[PBEsol] FePt (iron platinum) (P4/mmm), at the lattice parameters of TaPt: softest optical mode frequency at q = 0 (negative if unstable) = 94.65 cm⁻¹
[HSE06] Zr2VSi2Ge (Cmmm): softest optical mode frequency at q = 0 (negative if unstable) = -57.30 cm⁻¹
[r2SCAN+D3(BJ)-ATM] CsRbLi2Zn2O4 (C222), uniaxial strain ε = +1% along [001]: softest optical mode frequency at q = 0 (negative if unstable) = 52.06 cm⁻¹, mean electronic dielectric constant ε∞ = 3.426, directionally averaged long-wavelength refractive index = 1.851
[MACE-MPA-0 (machine-learned potential)] TaMoSi4C6 (P3m1): softest optical mode frequency at q = 0 (negative if unstable) = 62.81 cm⁻¹
[PBEsol] Pb2CdSnS4 (R3m): softest optical mode frequency at q = 0 (negative if unstable) = 44.01 cm⁻¹
[PET-OMat-S (machine-learned potential)] MoCo2Ni (P4/mmm): softest optical mode frequency at q = 0 (negative if unstable) = 129.1 cm⁻¹
[PBEsol] Al5NP4 (Imm2): softest optical mode frequency at q = 0 (negative if unstable) = 104.4 cm⁻¹, average lattice thermal conductivity at room temperature = 25.77 W/(m K), mean phonon thermal conductivity κph at room temperature, excluding phonon-isotope scattering = 25.77 W/(m K)
[PBEsol] LaZrPd2 (P4/mmm): softest optical mode frequency at q = 0 (negative if unstable) = 58.27 cm⁻¹